Computed values

According to r2SCAN meta-GGA, AgDyPb (P63mc) has a cell volume V of 147.5 Å³ and a number of atoms in the cell of 6.

According to GFN1-xTB (tight binding), C6Si5Ta (P3m1) has a cell volume V (Z = 1) of 140.6 Å³.